DFT results

| formula | symmetry | case | functional | result | experiment |
|---|---|---|---|---|---|
| monoclinic As2 B1 Cs2 Rb1 | C2/c | - | r2SCAN+rVV10 | band-gap shift per unit pressure 17.5 meV/GPa; theoretical dE_g/d ln V -0.29 eV; theoretical hydrostatic deformation potential of the lowest direct gap (dE/d ln V) -0.53 eV; modulus of hydrostatic compression 16.5 GPa | - |
| Bi2Te3-type In2Te3 | R-3m | - | HSE06 + SOC | intrinsic a-axis conductivity normalised by the relaxation time τ at 300 K 84 ×10¹⁸ per Ω m s; intrinsic a-axis conductivity normalised by the relaxation time τ at 600 K 86 ×10¹⁸ per Ω m s; intrinsic a-axis conductivity normalised by the relaxation time τ at 900 K 91 ×10¹⁸ per Ω m s; intrinsic c-axis conductivity normalised by the relaxation time τ at 300 K 170 ×10¹⁸ per Ω m s; intrinsic c-axis conductivity normalised by the relaxation time τ at 600 K 170 ×10¹⁸ per Ω m s; intrinsic c-axis conductivity normalised by the relaxation time τ at 900 K 160 ×10¹⁸ per Ω m s | - |
| hexagonal Hf1 P4 V6 | P-6m2 | - | DFT (r2SCAN) | lightness (L*) 79; a* value 0.00; colour coordinate b* 2; CIELAB chroma C* 2 | - |
| orthorhombic Nb3 V5 | Cmmm | - | PET-OMat-S (machine-learned potential) | K_0 170 GPa | - |
| cubic Li2 Na1 Sb1 | Fm-3m | - | DFT (r2SCAN) | theoretical SOC-corrected minimum direct gap 2.21 eV | - |
| tetragonal As1 Li2 N1 Pu1 | I4/mcm | - | DFT (r2SCAN) | ab-plane effective electron mass 0.29 m0; electron effective mass along c 12 m0 | - |
| RbScTi2O6 | C2/c | - | DFT (r2SCAN) | E_hull 123 meV per atom; E_coh per atom 6.29 eV/atom; density 3.23 g/cc | - |
| Sc2MnRu5B2 | P4/mbm | - | DFT (r2SCAN) | DOS at E_F 0.64 per eV per atom | - |
| MnIrPtAu | Pmmm | on the lattice of TiIrPtAu | DFT (PBEsol) | net magnetic moment μ 1.0 μ_B/atom | - |
| orthorhombic Co4 La3 Ni11 | Cmmm | - | DFT (r2SCAN) | formation energy per atom -0.2 eV/atom | - |
| stannite Cu2ZnGeS4 | I-42m | -1.5% (001) biaxial strain | DFT (r2SCAN) | theoretical VBM–CBM gap 0.8 eV | unstrained Cu2ZnGeS4 (stannite, I-42m): band gap = 2.25 eV (300 K, direct) |
| Ce2MnCuSi4 | Amm2 | - | PET-OMat-S (machine-learned potential) | mean atomic volume 18 Å³ per atom | - |
| orthorhombic Ag1 Br3 Na2 | Immm | - | r2SCAN+rVV10 | average Bader charge of Na 0.87 e; average Bader charge of Ag 0.53 e; average Bader charge of Br -0.76 e | - |
| kusachiite (Bi2CuO4) | - | O 1s photoelectron line | hybrid DFT (HSE06) | binding energy E_B (E_VBM = 0) 527.23 eV | - |
| monoclinic Ba2 Ce1 P4 Th1 | P2/m | - | r2SCAN+rVV10 | b-axis electron effective mass 2.2 m0; electron effective mass m_e* at 2° from the (001) normal 2.7 m0; electron effective mass at 2° from the a axis 3.0 m0 | - |
| Ge3Sb4O12 | I-43d | - | DFT (r2SCAN) | mean atomic volume 15 Å³ per atom | - |